Compound  Symmetry  Case  Method  Result
La3PdAl3Si2  P-62m  -  MS1  average DOS within approximately ±0.2 eV of the Fermi level 0.473 states/eV per atom
Ir2Ni  P-3m1  (11-20) plane strained biaxially by -0.75%  r2SCAN+rVV10  average DOS within approximately ±0.2 eV of the Fermi level 1.132 states/eV per atom; average vF 4.428 10⁵ m/s; total energy per atom referenced to zero strain 3.134 meV/atom; mean in-plane stress σ∥ (positive = tensile) -5.194 GPa
TiP-type ZrAs  -  P63/mmc symmetry prior to optimization  MS1  average DOS within approximately ±0.2 eV of the Fermi level 0.305 states/eV per atom
Sr2Au2ZnSi5  Amm2  under uniaxial strain of -1% in the [100] direction  mBEEF  average DOS within approximately ±0.2 eV of the Fermi level 0.360 states/eV per atom; total energy per atom referenced to zero strain 0.618 meV/atom; uniaxial tensile stress (negative in compression) -0.863 GPa
Ni2SnSb  Pmmn  -  MS1  average DOS within approximately ±0.2 eV of the Fermi level 0.500 states/eV per atom
Y3InO  Pm-3m  at the lattice parameters of Y3AlO  DFT (LDA)  average DOS within approximately ±0.2 eV of the Fermi level 0.487 states/eV per atom
CaCu2Sn2  C2/m  -  revTPSS  average DOS within approximately ±0.2 eV of the Fermi level 0.364 states/eV per atom
LuCoC2  P4/nmm  -  DFT-r2SCAN  average DOS within approximately ±0.2 eV of the Fermi level 0.171 states/eV per atom; polycrystalline shear modulus in the Voigt-Reuss-Hill approximation 114.4 GPa; isotropic Young's modulus in the Voigt–Reuss–Hill (VRH) scheme 290.0 GPa; C11 344.4 GPa; C12 151.8 GPa; C13 118.8 GPa